Compound & Space group & Case & Theory & Remark & Result \\
\hline
WTeCl$_9$ & P$\bar{1}$ & - & r2SCAN+U+rVV10 & - & asymptotic Curie temperature 12 K \\
a-Al–La–O (27.2 at.% Al, 12.8 at.% La and 60 at.% O) & - & - & r2SCAN+rVV10 & a learned potential made the glass; this method failed its lab check; its conductivities tend to be low & harmonic Allen-Feldman heat conductivity at 300 K 0.888 W/m·K; coefficient of thermal diffusivity at 300 K 0.400 mm²/s \\
FeIn$_2$O$_4$ & I4$_1$/amd & at a temperature of 300 K & r2SCAN+U & - & median free path of the heat carriers 110 nm; median speed of heat-carrying phonons 3.0 km s⁻¹; thermal-conductivity-weighted median phonon lifetime 29 ps \\
BiCu$_2$S$_3$ & Fdd2 & - & DFT-r2SCAN & - & bulk modulus 57 GPa \\
BiSbSe$_3$ & Pnma & - & r2SCAN shifted to the HSE06 gap with spin–orbit coupling & - & refractive index at 589 nm for light polarized along a 4.88; refractive index n$_b$ at 589 nm 4.98; refractive index n$_c$ at 589 nm 4.44 \\
F-43m AlP(111)B on P21 Te2O5(100), fit 3 & - & - & r2SCAN+rVV10 & - & work of separation 2.52 J m⁻²; smallest cross-interface atomic separation 1.62 Å; interface dipole -2.03 eV \\
C$_{13}$H$_{15}$ClN$_2$O$_6$ & P2$_1$ & - & r2SCAN+rVV10 shifted to the HSE06 gap & - & absorption threshold for vertical transitions at α = 1 μm⁻¹ 2.97 eV; theoretical energy difference ΔE (absorption onset minus band gap) 0.00 eV; absorption threshold for vertical transitions at α = 10 μm⁻¹ 3.10 eV; optical absorption coefficient for vertical transitions at a wavelength of 589 nm 0.00 per μm; photovoltaic efficiency limit of a 0.5 μm film from direct optical transitions 4.5 % \\
Ir2ZnB2 & I4/mmm & (103)-oriented surface, outermost layer B, subsurface Ir & DFT-r2SCAN & - & surface formation energy 1.73 J m⁻² \\
Li$_2$PbUO$_6$ & R3 & - & DFT-r2SCAN & - & formation enthalpy -2.29 eV/atom \\
amorphous Si78Ge22 oxide & - & - & r2SCAN with HSE06's shift & a learned potential made the glass & theoretical Tauc gap 6.157 eV; refractive index n at λ = 633 nm 1.505 \\
VCuAl & P4/nmm & - & DFT-PBEsol & - & electronic DOS in a window of about ±0.4 eV centered on the Fermi energy 0.586 states/eV per atom \\
Sc$_3$NiCu$_2$Zn$_3$ & P$\bar{6}$2m & - & DFT-r2SCAN & - & Sc 3d orbital occupancy per atom 2.0; Sc 3d-band center vs. E$_F$ (occupied states) -1.86 eV; Ni 3d orbital occupancy per atom 9.0; Ni 3d-band center vs. E$_F$ (occupied states) -1.86 eV; Cu 3d orbital occupancy per atom 9.7; Cu 3d-band center vs. E$_F$ (occupied states) -3.54 eV \\